DFT results

GGA-PBEsol predicts that rock-salt CdS (space group Fm-3m) (-1% biaxial strain in the (001) plane) (remark: doubtful: the gap is so narrow that the bands may be crossed or inverted) has a calculated min. direct gap of 1.861 eV. In experiments on unstrained CdS (P63mc), the band gap is 2.4 eV (295 K). r²SCAN+rVV10 predicts that C12H6N2O4Pb (space group Pmn21) has an elastic constant C11 of 185 GPa, an elastic constant C12 of 36.7 GPa, an elastic constant C13 of 35.3 GPa, an elastic constant C22 of 24.3 GPa, an elastic constant C23 of 18.0 GPa and an elastic constant C33 of 36.0 GPa. r²SCAN predicts that K2HgO2 (space group I4/mmm) has a single-axis rms displacement u_rms (K, 0 K) of 0.060 Å, a single-axis rms displacement u_rms (Hg, 0 K) of 0.039 Å and a single-axis rms displacement u_rms (O, 0 K) of 0.068 Å. r²SCAN gives ZnPd₂MgSr₂ (space group Ibam) a ρλ along the worst axis of 50.9 ×10⁻¹⁶ Ω m². r²SCAN+rVV10 predicts that TcRb₂I₄Br₂ (space group C2/m) has a bulk modulus B of 15 GPa. r²SCAN+rVV10 gives RhSr₂As (space group P2₁/m) a volume per atom of 26.9 Å3/atom. r²SCAN gives NbGa₃Ba₃Si₂O₁₄ (space group P321) (absolute temperature 600 K) a phonon thermal conductivity along the a axis of 1.5 W/m-K, a lattice thermal conductivity along the b axis of 1.5 W/m-K and a c-axis lattice thermal conductivity of 1.9 W/m-K. r²SCAN + SOC gives Sc2Co2Si (space group C2/c) a μ_orb of Sc (spins ∥ b) of -0.001 μB and a μ_orb of Co (spins ∥ b) of 0.036 μB.